[r2SCAN+rVV10] CuZn2SbSe4 (space group I-42m): bandgap pressure coefficient αP = -31.2 meV/GPa, theoretical dE_g/d ln V = 1.92 eV, theoretical rate of change of the minimum vertical gap with the natural logarithm of volume = 0.03 eV, bulk modulus = 61.5 GPa
[r2SCAN+U] CeMn(AsO4)2 (space group I-4m2), at 300 K: upper cut-off frequency enclosing 50% of the integrated spectral thermal conductivity κ(ω) for 100 nm grains = 74 cm⁻¹, upper cut-off frequency enclosing 90% of the integrated spectral thermal conductivity κ(ω) for 100 nm grains = 286 cm⁻¹
[r2SCAN] TiNbGe (space group I4/mmm): λ at the reflectance dip = 440 nm, reflectivity at the bottom of the spectral dip = 43 %
[r2SCAN] La3YAg2 intermetallic (space group Pmc2_1): ρλ along the worst axis = 36.5 ×10⁻¹⁶ Ω m²